Computed values

Formula & Symmetry & Case & Functional & Remark & Result \\
\hline
SrZrGe$_2$O$_7$ & C2 & - & r2SCAN meta-GGA & - & mean Sr on-site force constant 140 N/m; mean Zr on-site force constant 363 N/m; mean Ge on-site force constant 578 N/m; mean O on-site force constant 252 N/m \\
Ag2FeF5 & Immm & - & r²SCAN+U & without LO-TO splitting & ω$_{max}$(Γ) 507 1/cm \\
CaV$_5$O$_7$ & P2$_1$/c & - & r²SCAN+U & - & average QTAIM charge of Ca 1.56 e; average QTAIM charge of V 1.66 e; average QTAIM charge of O -1.41 e \\
LaRh$_3$Ge$_2$ & Imma & - & r2SCAN meta-GGA & - & unscreened plasma energy of the conduction electrons 2.45 eV; minimum principal-axis bare plasma energy ħω_p,min 1.81 eV; lowest-energy plasmon 14.44 eV; total solar absorptance of an opaque surface 46 %; T$_{vis}$ of a 10 nm film 25 %; width of the hyperbolic frequency range 0.00 eV \\
Cu$_4$Zn$_3$ & Immm & under 2.5 GPa & HSE06 hybrid DFT & - & volume 12.6 Å³ per atom \\
TlI-type TlBr & - & conduction electrons & HSE06 + spin-orbit coupling & - & maximum S²σ/τ at 300 K 8.5 ×10¹⁰ W/(m K² s); maximum S²σ/τ at 600 K 23 ×10¹⁰ W/(m K² s); maximum S²σ/τ at 900 K 41 ×10¹⁰ W/(m K² s) \\
Ag$_2$CuAsSe$_4$ & I-4 & (101) surface plane, Ag termination above Se, Ag, Se and As & r²SCAN+rVV10 & - & vacuum work function 4.31 eV \\
MnPt3O8 & R-3m & sheet, 2 layers & r²SCAN+rVV10 & not the ground state & cleaving energy 0.45 J m-2 \\
ScFeGe$_2$ & Pbam & - & r2SCAN meta-GGA & - & total magnetic moment per atom 0.00 μB per atom \\
ordered In$_{0.2}$Al$_{0.8}$Sb & Imm2 & - & r²SCAN+rVV10 and r²SCAN & signs depend on the cell's orientation & piezoelectric stress coefficient e$_{15}$ 0.09 C m⁻²; piezoelectric stress coefficient e$_{24}$ -0.07 C m⁻²; piezoelectric stress coefficient e$_{31}$ 0.08 C m⁻²; piezoelectric stress coefficient e$_{32}$ -0.09 C m⁻²; piezoelectric stress coefficient e$_{33}$ 0.00 C m⁻² \\
Y$_3$Mg$_7$Ru & P6$_3$/mmc & 99Ru Mössbauer parameters & r2SCAN meta-GGA & - & Ru isomer shift relative to Ru metal 0.26 mm/s; ruthenium nuclear quadrupole coupling e²Qq -1.02 mm/s; principal EFG component V$_{zz}$ at the Ru site -13.1 ×10²¹ V/m²; η$_Q$(Ru) 0.00 \\
CaZnGe2 & P21/m & - & r2SCAN meta-GGA & - & electronic DOS at the Fermi energy 0.20 per eV per atom \\
PtGaO2 & R-3m & - & r2SCAN meta-GGA & - & Re(ε) at 633 nm 0.73; imaginary permittivity ε″ at 633 nm 3.8 \\
V(110) deposited on CaO(110) (rock salt type) & - & - & r²SCAN+rVV10 & - & interface spacing 2.16 Å \\
Bi2MnTe4 & R-3m & - & PBE+D3 & D3 may have made this false & bulk modulus K 39 GPa \\
Sc$_2$TiN$_2$ & Immm & - & GGA-PBEsol & - & average DOS within approximately ±0.2 eV of the Fermi level 0.571 states/eV per atom; isotropic shear modulus μ (Hill approximation) 106.2 GPa; Young's modulus (Voigt–Reuss–Hill average) 262.8 GPa; free-carrier plasma energy averaged over all directions 4.059 eV; ⟨ρλ⟩ (orientational average) 11.97 10⁻¹⁶ Ω m²; ν (Hill average) 0.238 \\
In3AlN4 & Cm & - & r2SCAN meta-GGA & - & electronic part of the relative permittivity (ε$_{el}$) 6.76; lowest zone-centre optical mode frequency 92 1/cm; maximum phonon frequency ω$_{max}$ at Γ (with NAC) 699 1/cm; mean infrared-active phonon frequency 456 1/cm \\
Ca$_2$NiIrO$_6$ & P2$_1$/c & - & r²SCAN+U & - & calculated E$_g$ 0.75 eV \\
Cr$_2$(SO$_4$)$_3$ & R-3 & - & vdW-DF2 & - & μ$_{spin}$(Cr) 2.40 Bohr magnetons \\
Er$_5$Ru$_2$O$_{12}$ & C2/m & - & r2SCAN meta-GGA & - & formation energy from the elements -3.07 eV per atom \\
PtNi$_2$Al$_3$ & P4/mmm & - & PBEsol+DMFT & - & long-time d-shell moment in the paramagnet (maximum over sites) 0.031 Bohr magnetons; maximum equal-time d-shell moment 0.930 Bohr magnetons; quasiparticle mass enhancement factor m*/m$_b$ 1.099 \\
F-43m AlP(111)B on R-3m CdCl2(0001), fit 2 & - & - & r²SCAN+rVV10 & - & W$_{sep}$ 0.321 J m-2; minimum interfacial distance 2.41 Å; interfacial dipole shift 0.877 eV \\
Pu$_2$Ir$_2$Zn & Immm & - & r2SCAN meta-GGA & - & formation energy from the elements -0.64 eV per atom \\
Sc$_6$Cu$_5$Al & Cmmm & - & r2SCAN meta-GGA & - & principal EFG component V$_{zz}$ at the Al site 0.32 ×10²¹ V/m²; η$_Q$(Al) 0.02; Al quadrupolar coupling magnitude 1.12 MHz; highest nuclear quadrupole resonance frequency of aluminum 0.337 MHz \\